Calculated properties

Crystal  Space group  Functional  Result
NaIn₂GaBr₄  P2/m  LDA  formation energy per atom -1.00 eV per atom
SrCaSi4  P-3m1  r2SCAN  mean Sr Bader volume 19.7 Å^3; mean Ca Bader volume 14.5 Å^3; mean Si Bader volume 25.1 Å^3
CsBr₂Cl₅(010)  P1̄  r2SCAN+rVV10  specific surface energy 0.11 J m⁻²
IrGe2  Cmce  r2SCAN+rVV10  unscreened plasma frequency along a 3.18 eV; unscreened plasma frequency along b 5.76 eV; plasma frequency along the c axis 5.78 eV; largest principal value of the plasma frequency tensor 5.78 eV